| Formula | Space group | experiment | Method | Result |
|---|---|---|---|---|
| rhombohedral La2(CN2)3 | #167 | - | r2SCAN | rigidity modulus 13.0 GPa; Young's modulus 36.7 GPa; Poisson ratio 0.41; ρ 3.10 g/cm^3; bulk modulus 60.9 GPa; A_U 3.5 |
| MnAlSiO5 | Pnnm | - | r2SCAN+U | rigidity modulus 75.3 GPa; Young's modulus 191 GPa; Poisson ratio 0.27; ρ 3.43 g/cm^3; bulk modulus 132 GPa; A_U 0.41 |
| orthorhombic Y3Pt4Zn4 | #71 | - | r2SCAN | rigidity modulus 28.0 GPa; Young's modulus 78.0 GPa; Poisson ratio 0.39; ρ 10.5 g/cm^3; bulk modulus 119 GPa; A_U 1.7 |
| tetragonal Cu2AuAl | #119 | - | r2SCAN | rigidity modulus 41.3 GPa; Young's modulus 114 GPa; Poisson ratio 0.38; ρ 10.7 g/cm^3; bulk modulus 155 GPa; A_U 2.5 |
| tetragonal zirconium silicon selenide | #129 | - | r2SCAN+rVV10 | rigidity modulus 73 GPa; Young's modulus 179 GPa |
| tetragonal trinickel phosphide | - | density 7.7 g/cm³ (Fe3P type, 298 K), bulk modulus 195 GPa (schreibersite, 298 K, isothermal, 3rd-order Birch-Murnaghan fit, powder and single-crystal data combined, synchrotron XRD compression) | r2SCAN | rigidity modulus 63.1 GPa; Young's modulus 173 GPa; Poisson ratio 0.37; ρ 8.08 g/cm^3; bulk modulus 221 GPa; A_U 0.20 |
| Ni3V2O6 | P-1 | - | r2SCAN+U | rigidity modulus 94 GPa; Young's modulus 239 GPa |
| tetragonal Sc2PtAg | #123 | - | r2SCAN | rigidity modulus 38.3 GPa; Young's modulus 103 GPa; Poisson ratio 0.35; ρ 8.68 g/cm^3; bulk modulus 112 GPa; A_U 0.31 |
| trigonal La2Au12Ga7 | #147 | - | r2SCAN | rigidity modulus 20 GPa; Young's modulus 57 GPa |
| PtTi14As7Te14 | R-3 | - | r2SCAN | rigidity modulus 32 GPa; Young's modulus 80 GPa |
| orthorhombic Zn4Sn2O7(O3) | #44 | - | r2SCAN | rigidity modulus 19 GPa; Young's modulus 52 GPa |
| monoclinic Ti5S2 | #15 | - | r2SCAN | rigidity modulus 60 GPa; Young's modulus 158 GPa |